According to GGA-PBE, GeTiO3 (R-3) has a cell volume (hexagonal axes) of 470.3 Å³ and a number of formula units Z of 6.

At the r2SCAN+D3(BJ) level, V4TeSe (Imma) shows a unit cell volume (24 atoms) of 407.3 Å³.

At the GGA-PBEsol level, ScTi3Co16Au4 (P-43m) shows a volume of the conventional unit cell (24 atoms) of 298.4 Å³.

At the GGA-PBEsol level, CuNiCl4 (Cmmm) shows a cell volume of 224.6 Å³, a number of atoms in the cell of 12 and a volume per atom of 18.71 Å³.

According to vdW-DF-cx, Ta2MoO8 (Cmmm) has a unit cell volume of 304.9 Å³ and a number of atoms in the cell of 22.

According to PET-MAD-S 1.6 (machine-learned potential), Ta3V7Ge6 (P-62m) has a volume of the unit cell (Z = 1) of 233.4 Å³.

According to DFT-LDA, Zn2GeSiN4 (I-4) has a cell volume (16 atoms) of 167.1 Å³.

At the GGA-PBEsol level, Cr6PdGa (Pm-3) shows a unit-cell volume (Z = 1) of 95.72 Å³.

According to MACE-MPA-0+D3(BJ) (machine-learned potential), InGaSSe (P3m1) has a volume of the unit cell (16 atoms) of 416.2 Å³.

At the DFT-LDA level, AlB3N4 (Cm) shows a unit-cell volume of 109.8 Å³ and a number of atoms in the cell of 16.

At the r2SCAN meta-GGA level, FeGeTe (C2/m) shows a unit cell volume of 663.6 Å³ and a number of atoms in the cell of 24.

According to vdW-DF3-opt1, B19 WIr has a volume of the unit cell (4 atoms) of 59.43 Å³.